{"formula": "BaRhZnGa₂", "sg": "P4/mmm", "xc": "r²SCAN", "mean Bader basin volume (Ba) [Å³]": 27.8, "mean Bader basin volume (Rh) [Å³]": 22.2, "mean Bader basin volume (Zn) [Å³]": 19.9, "mean Bader basin volume (Ga) [Å³]": 21.7}
{"formula": "Zn₂Ga", "sg": "Cmcm", "xc": "r²SCAN", "mean Bader basin volume (Zn) [Å³]": 15.2, "mean Bader basin volume (Ga) [Å³]": 17.0}
{"formula": "La₈In₂Ga", "sg": "Immm", "xc": "r²SCAN", "mean Bader basin volume (La) [Å³]": 30.6, "mean Bader basin volume (In) [Å³]": 39.6, "mean Bader basin volume (Ga) [Å³]": 35.5}
{"formula": "MgHf₅Ir₆", "sg": "Immm", "xc": "r²SCAN", "mean Bader basin volume (Mg) [Å³]": 5.2, "mean Bader basin volume (Hf) [Å³]": 12.2, "mean Bader basin volume (Ir) [Å³]": 22.9}
{"formula": "Sr₁₀Mg₅W₄MoO₃₀", "sg": "P1̄", "xc": "r²SCAN", "mean Bader basin volume (Sr) [Å³]": 15.8, "mean Bader basin volume (Mg) [Å³]": 4.4, "mean Bader basin volume (W) [Å³]": 8.3, "mean Bader basin volume (Mo) [Å³]": 8.2, "mean Bader basin volume (O) [Å³]": 13.2}
{"formula": "Ti3CuAl2N", "sg": "Fd-3m", "xc": "r²SCAN", "mean Bader basin volume (Ti) [Å³]": 10.8, "mean Bader basin volume (Cu) [Å³]": 23.6, "mean Bader basin volume (Al) [Å³]": 12.4, "mean Bader basin volume (N) [Å³]": 11.8}
{"formula": "Al2SbP", "sg": "P-4m2", "xc": "r²SCAN+rVV10", "mean Bader basin volume (Al) [Å³]": 7.9, "mean Bader basin volume (Sb) [Å³]": 45.0, "mean Bader basin volume (P) [Å³]": 37.1}
{"formula": "La₈BiSb₅", "sg": "I4̄", "xc": "r²SCAN+rVV10", "mean Bader basin volume (La) [Å³]": 25.8, "mean Bader basin volume (Bi) [Å³]": 43.0, "mean Bader basin volume (Sb) [Å³]": 41.5}
{"formula": "Ra3As2S8", "sg": "P-3m1", "xc": "r²SCAN+rVV10", "mean Bader basin volume (Ra) [Å³]": 30.6, "mean Bader basin volume (As) [Å³]": 13.6, "mean Bader basin volume (S) [Å³]": 30.3}
{"formula": "CaAu2Si", "sg": "Cmcm", "xc": "r²SCAN", "mean Bader basin volume (Ca) [Å³]": 14.2, "mean Bader basin volume (Au) [Å³]": 27.0, "mean Bader basin volume (Si) [Å³]": 15.1}
{"formula": "Fr₂MnI₆", "sg": "Fm3̄m", "xc": "r²SCAN+U+rVV10", "mean Bader basin volume (Fr) [Å³]": 41.5, "mean Bader basin volume (Mn) [Å³]": 12.2, "mean Bader basin volume (I) [Å³]": 46.0}
{"formula": "YMgCu₁₀", "sg": "Pmmm", "xc": "r²SCAN", "mean Bader basin volume (Y) [Å³]": 15.1, "mean Bader basin volume (Mg) [Å³]": 6.7, "mean Bader basin volume (Cu) [Å³]": 14.7}